According to HSE06 + SOC, BeCd4Te5 [I-4] has a undoped Seebeck coefficient (900 K) of -570 μV/K.